First-principles data

Nb₂Cr₄Ga₃C₃ (C2/c, #15) by r²SCAN → Ga 4p orbital occupancy per atom 2.3, Ga 4p-band center vs. EF (occupied states) -3.91 eV, C 2p orbital occupancy per atom 3.2, C 2p-band center vs. EF (occupied states) -4.98 eV